Q: What does r2SCAN meta-GGA give for La2PtCu3Ge4 (space group P-4m2)?
A: The DOS at EF is 0.33 per eV per atom.

Task: estimate the HSE06 hybrid DFT result for CsKGeBr₄ (space group I4mm, tetragonal).
Answer: calculated direct gap Eg^dir 1.67 eV and calculated band gap including spin-orbit coupling 1.60 eV

Task: estimate the r2SCAN+rVV10 result for the cubic BAs (110)/cubic PbSe (100) interface.
Answer: work of separation 0.347 J/m^2, closest atomic contact across the interface 2.07 Å and dipole potential step across the interface 0.470 eV

Task: estimate the r2SCAN+rVV10 result for Rb₂AgPuCl₆ (space group I4/m, tetragonal).
Answer: m(Pu) 4.69 μ_B

Q: What does r2SCAN meta-GGA give for RbNa₂H₃ (space group Immm, orthorhombic)?
A: The lowest Γ-point phonon frequency excluding acoustic modes (imaginary reported as negative) is 76.02 cm⁻¹, the mean clamped-ion dielectric constant is 2.761 and the long-wavelength refractive index n∞ averaged over polarisation directions is 1.662.

Task: estimate the rSCAN result for MoPdNi₂Ge₂ (space group P4mm, tetragonal) (remark: doubtful: the average over energy may be far from the value at the Fermi level itself, and can even change the other way).
Answer: density of states within about 0.4 eV of the Fermi energy 0.740 states/eV per atom

Q: What does HSE06 hybrid DFT give for NaCl₂F₈ (space group C2/c, monoclinic)?
A: The calculated direct gap Eg^dir is 1.29 eV.

Task: estimate the r2SCAN meta-GGA result for Ca₂Ga₂Sn₂O₉ (space group Pbcn, orthorhombic).
Answer: shortest Ga–O distance 1.82 Å, shortest Sn–O distance 2.02 Å and shortest Ca–O distance 2.29 Å

Q: What does DFT (PBEsol) give for PtCo₄Pd (space group P3m1, trigonal)?
A: The density of states within about 0.2 eV of the Fermi energy is 0.831 states/eV per atom, the electron spin polarization in an energy window around EF is -56.94 %, the maximum atom-resolved spin moment is 1.799 μ_B and the μ_orb of the most magnetic element is 0.088 μ_B.

Q: What does HSE06 hybrid DFT give for K₂CuBi (space group Cmcm, orthorhombic)?
A: The bulk modulus B is 17 GPa.

Q: What does PET-MAD-S 1.6 (machine-learned potential) give for Sn₂Ge₃S₂Te₃ (space group Cm, monoclinic) (-1% uniaxial strain along [100])?
A: The lowest Γ-point phonon frequency excluding acoustic modes (imaginary reported as negative) is 38.10 cm⁻¹.

Task: estimate the r2SCAN meta-GGA result for ZrTi₂Zn (space group P4/mmm, tetragonal).
Answer: mean imaginary part of the interband dielectric function from 800 to 2500 nm 50

Task: estimate the r2SCAN meta-GGA result for Sc₃NiAl₃Sn₂ (space group P6̄2m, hexagonal).
Answer: reflectivity at 450 nm 48 %, reflectivity at 550 nm 46 %, reflectivity at 633 nm 49 % and reflectivity at 650 nm 51 %

Task: estimate the r2SCAN meta-GGA result for In₈Al₂P₈BiSb (space group Pm, monoclinic) (+2% biaxial strain in the (010) plane).
Answer: lattice parameter a 7.456 Å, unit cell dimension b 4.181 Å, c-axis length 17.70 Å, ρ 4.713 g/cm3 and average nearest-neighbor distance 2.550 Å

Q: What does r2SCAN meta-GGA give for Hf₂Hg (space group I4/mmm, tetragonal)?
A: The plasma frequency is 4.05 eV, the Fermi velocity vF (rms) is 4.34 ×10⁵ m/s, the bulk resistivity × electron mean free path is 14.5 ×10⁻¹⁶ Ω m², the minimum plasma energy ħω_p is 3.15 eV, the largest principal plasma frequency is 4.44 eV and the ρ × λ (best axis) is 12.1 ×10⁻¹⁶ Ω m².

Q: What does PET-OMat-S (machine-learned potential) give for Mg₂STe (space group P3m1, trigonal) (-1% uniaxial strain along [0001])?
A: The lowest Γ-point phonon frequency excluding acoustic modes (imaginary reported as negative) is 30.44 cm⁻¹.

Task: estimate the HSE06 hybrid DFT result for β-cristobalite SiO₂ (space group I4̄2d, tetragonal) (+3% shear strain between [110] and [001]).
Answer: lowest Γ-point phonon frequency excluding acoustic modes (imaginary reported as negative) 110.9 cm⁻¹

Q: What does r2SCAN meta-GGA give for CsUIrO6 (space group Imma)?
A: The mean local plus induced spin moment per Ir atom is 0.87 μ_B.

Task: estimate the r2SCAN+U result for KNaV₄O₉·2H₂O (space group C2/c, monoclinic).
Answer: per-atom electron population of the occupied K(3p) states 6.0, centroid of the occupied K 3p PDOS (E_VBM = 0) -12.40 eV, per-atom electron population of the occupied V(3d) states 3.0, centroid of the occupied V 3d PDOS (E_VBM = 0) -3.46 eV, per-atom electron population of the occupied O(2p) states 4.9 and centroid of the occupied O 2p PDOS (E_VBM = 0) -4.02 eV

Task: estimate the DFT (PBEsol) result for CoPtAs (space group P4/nmm).
Answer: density of states within about 0.2 eV of the Fermi energy 0.270 states/eV per atom

Task: estimate the r2SCAN+rVV10 result for TcBr₃ (space group Pmmn, orthorhombic).
Answer: Bader volume averaged over Tc sites 14.3 Å^3 and Bader volume averaged over Br sites 31.6 Å^3

Task: estimate the r2SCAN+rVV10 result for CsHIBr (space group Pm, monoclinic).
Answer: volume 41.0 A^3/atom

Task: estimate the PET-MAD-S 1.6 (machine-learned potential) result for YCu2Al (space group R-3m).
Answer: lowest Γ-point phonon frequency excluding acoustic modes (imaginary reported as negative) 117.3 cm⁻¹

Q: What does r2SCAN meta-GGA give for Ba₆SrCa₂Zn₃ (space group Cmm2, orthorhombic) (+3% biaxial strain in the (001) plane, other dimensions held)?
A: The density of states within about 0.4 eV of the Fermi energy is 1.155 states/eV per atom, the strain energy is 8.479 meV per atom and the avg. in-plane stress (+ = tension) is 0.962 GPa.